DFT results

[MACE-MPA-0 (machine-learned potential)] Heusler HfCo2Sn: unit cell volume = 238.8 Å³, number of formula units Z = 4
[r2SCAN+rVV10] NaBaSr3Ta3O12 (R-3m): unit cell volume (hexagonal axes) = 808.0 Å³, number of formula units Z = 3